{"compound": "ordered GaP0.25As0.5Sb0.25", "space_group": "R3m, no. 160", "method": "r2SCAN", "cell volume (hexagonal axes) [Å³]": 565.6, "number of atoms in the cell": 24}
{"compound": "Ir2InCd", "space_group": "P4/mmm, no. 123", "method": "MACE-MPA-0 (machine-learned potential)", "unit-cell volume (4 atoms) [Å³]": 67.96}
{"compound": "CrSi2O7", "space_group": "C2, no. 5", "method": "r2SCAN", "unit cell volume [Å³]": 308.6, "number of atoms in the cell": 20, "volume per atom [Å³]": 15.43}
{"compound": "GeSc2Te4", "space_group": "R-3m, no. 166", "method": "LDA", "unit cell volume (hexagonal axes, Z = 3) [Å³]": 577.7, "volume per atom [Å³]": 27.51}
{"compound": "K2NaNbO4", "space_group": "I-4, no. 82", "method": "PBEsol", "unit cell volume [Å³]": 302.9, "number of atoms in the cell": 16}
{"compound": "KMg2Si2", "space_group": "I4/mmm, no. 139", "method": "PBE", "volume of the conventional unit cell (10 atoms) [Å³]": 236.3}
{"compound": "PbSiC2", "space_group": "P-6m2", "method": "LDA", "unit cell volume (4 atoms) [Å³]": 69.35, "volume per atom [Å³]": 17.34}
{"compound": "HfZrIr6Ge8", "space_group": "Cm", "method": "PET-OMat-S (machine-learned potential)", "cell volume [Å³]": 546.2, "number of atoms in the cell": 32}